Simulation summary

- Heusler Co2VAl (1 1 0): r2SCAN (remark: on (110), N next to Co and V, H to Co) barrier to splitting adsorbed NH3 in r2SCAN 0.81 eV, transition-state energy for splitting NH3 in r2SCAN -0.341 eV
- eta2-CuAl (0 1 0): r2SCAN (remark: on (010), next to Al) barrier to splitting adsorbed NH3 in r2SCAN 1.11 eV, barrier to splitting gaseous NH3 in r2SCAN 0.30 eV, transition-state energy for splitting NH3 in r2SCAN 0.295 eV